Simulation summary

r²SCAN run on MgRuSbO6 (P42nm) finished: average electron effective mass = 2.20 m₀